Calculated properties

ScGa/AlGaN2(0001) Schottky contact | DFT-r2SCAN | interface energy -0.13 J/m2
CaSi/4H-SiC(0001) Schottky contact | DFT-r2SCAN | interface energy 1.97 J/m2
TiC/AlGaN2(0001) Schottky contact | DFT-r2SCAN | interface energy -0.12 J/m2
CoSi2/AlGaAs2(001) Schottky contact | DFT-r2SCAN | interface energy 1.59 J/m2